Computed values

Compound	Space group	Theory	E_surf (RPA) [J m⁻²]
Re2Al	I4/mmm	RPA on RPBE's orbitals, for r2SCAN's lowest face	3.09
LiSc2Os	Fm-3m	RPA on RPBE's orbitals, for r2SCAN+rVV10's lowest face	1.50